Calculated properties

r2SCAN gives RbBiGeO4 (space group P21/m) a density of states effective mass for electrons of 4.0 m_0, a conduction-band effective DOS at 300 K of 2e+20 cm^-3, an energy separation to the next conduction band of 0.00 eV, an effective mass of holes of 3.6 m_0, an effective hole mass for density of states calculations of 6.0 m_0 and an effective density of states in the valence band at 300 K of 3.7e+20 cm^-3. HSE06 predicts that MnO6Ra2W (space group Fm-3m) has a theoretical energy gap of 3.61 eV. r2SCAN gives Ca2Mg6Zn3 (space group P-62m) an unscreened plasma energy of the conduction electrons of 5.20 eV, an unscreened plasma energy (minimum over polarisation directions) of 4.41 eV, an energy of the lowest-lying plasmon of 10.69 eV, a plasmonic figure of merit −ε′/ε″ at 633 nm of 2.6, a solar absorptivity of the opaque material of 19 % and a VLT (10 nm film) of 43 %. HSE12s gives Sc4Zn5Zr (space group P4/mmm) a near-Fermi-level density of states (DOS, window half-width ≈ 0.2 eV) of 0.552 states/eV per atom. r2SCAN with HSE06 band edges gives Hf on the Nb site (Hf_Nb) in KNb3O8 (space group Cmcm) (site 4c at 0 0.76 0.25) an emission linewidth at 300 K for electron capture by the 0 charge state of 0.68 eV. r2SCAN+rVV10 with HSE06 band edges gives a chalcopyrite CuBS2(103)/orthorhombic Al4CO4(110) heterostructure a valence band offset of CuBS2 with respect to Al4CO4 of 1.68 eV and a conduction band offset of CuBS2 with respect to Al4CO4 of -0.790 eV. HSE06 gives SeTi (space group P63/mmc) (+0.5% uniaxial strain along [0001]) a lowest optical phonon frequency at Γ (imaginary shown as negative) of 176.5 cm^-1. r2SCAN predicts that Ge2RhTi2 (space group P4/mbm) has a K0 of 164 GPa. r2SCAN+rVV10 predicts that Cl8Mg3Sr (space group R-3m) has a Vzz(Sr) of -7.13 ×10²¹ V/m², an asymmetry parameter η of the Sr EFG tensor of 0.00, an abs(CQ) for Sr of 52.6 MHz, a highest nuclear quadrupole resonance frequency of strontium of 8.76 MHz, a Vzz(Mg) of 0.30 ×10²¹ V/m² and an asymmetry parameter η of the Mg EFG tensor of 0.14. LDA gives PbS2 (space group P63mc) (remark: doubtful: it relaxed to a cell whose proportions differ from the given one's by over 8%) a mean atomic volume of 22.0 Å³ per atom. r2SCAN predicts that Ga2In6O8Pt (space group Fm-3m) has an enthalpy of formation of -1.67 eV/atom. r2SCAN gives Zr3Co6Ge2 (space group Im-3m) a saturation magnetization of 0.64 T and a spin polarisation at the Fermi level of -63 %. rev-vdW-DF2 gives CuIn3Sb2Te2 (space group P-4m2) (-1% uniaxial strain along [100]) a mean atomic volume of 33.9 Å³ per atom. r2SCAN+rVV10 predicts that CaSe3Sn (space group R-3) (at 600 K) has a median heat-carrier MFP of 14 nm, a thermal-conductivity-weighted median phonon group velocity of 1.9 km/s and a median τph (heat carriers) of 6.3 ps. BLYP predicts that the (10-10) face of BaLi2Mg2Si2 (space group R-3m) (6.5 Å film) has a near-Fermi-level density of states (DOS, window half-width ≈ 0.2 eV) of 0.326 states/eV per atom. r2SCAN+rVV10 predicts that Cd2Cs2SrTe4 (space group C2/m) has a Cs 5p electron count per atom (filled states) of 6.0, a band center ε_5p − E_VBM of occupied Cs states of -8.51 eV, a Cd 4d electron count per atom (filled states) of 10, a band center ε_4d − E_VBM of occupied Cd states of -8.39 eV, a Te 5s electron count per atom (filled states) of 1.9 and a band center ε_5s − E_VBM of occupied Te states of -10.17 eV.